Calculated properties

When HfRu4Ge3 (No. 47) is calculated with PBEsol, the cell volume is 113.5 Å³ and the number of formula units Z is 1.